EAM (force field) run on monoclinic PtCu₃Ni₄Co₂ (C2, monoclinic) finished: volume of the conventional unit cell (Z = 2) = 227.0 Å³, volume per atom = 11.35 Å³
MACE-MPA-0 (machine-learned potential) run on tetragonal Ga₂AgCaGe (I4mm, tetragonal) finished: unit cell volume (Z = 2) = 207.8 Å³
PET-MAD-S 1.6+D3(BJ) (machine-learned potential) run on InGaP2 (P3m1) finished: unit-cell volume = 90.47 Å³, number of formula units Z = 1, volume per atom = 22.62 Å³
r²SCAN run on trigonal Al₃AsSb₂ (P3m1, trigonal) finished: unit cell volume = 163.6 Å³, number of atoms in the cell = 6
r²SCAN run on triclinic Er₃As₅O₁₂ (P1, triclinic) finished: cell volume V (Z = 2) = 574.8 Å³
GGA-PBE run on W3MoGeSi7 (I4mm) finished: unit-cell volume (24 atoms) = 332.4 Å³, volume per atom = 13.85 Å³
r²SCAN run on tetragonal Au₂NbTaLa (I-4m2, tetragonal) (remark: doubtful) finished: conventional cell volume (Z = 2) = 218.9 Å³
r²SCAN+U run on monoclinic PtCoBa₂O₆ (C2/m, monoclinic) finished: unit-cell volume = 289.4 Å³, number of formula units Z = 2, volume per atom = 14.47 Å³